Calculated properties

formula & space group & functional & conventional cell volume [Å³] & number of atoms in the cell \\
\hline
magnesium orthotitanate (Mg$_{2}$TiO$_{4}$) & P$\bar{3}$m1 & BEEF-vdW & 164.7 & 14 \\